Computed values

formula	symmetry	theory	result
triclinic C15H11Cl2NO2	P-1	r²SCAN+rVV10 shifted to the HSE06 gap	long-wavelength refractive index 1.83; ε∞ 3.34; index of refraction at 589 nm 1.89; long-wavelength Δn 0.337; refractive-index anisotropy at 589 nm 0.403; Abbe value 15
monoclinic Th2KCs3S6	C2/m	r²SCAN+rVV10	absolute value of eQV_zz/h at the thorium nucleus 1428 MHz; Th NQR frequency ν_NQR (highest line) 420 MHz
orthorhombic AlZn2PdPt2Ti3	Amm2	AM05	theoretical band-gap energy 0.00 eV
tetragonal ZnPdBaGe2	I-4m2	DFT (r2SCAN)	interband ε2 averaged over 800–2500 nm 17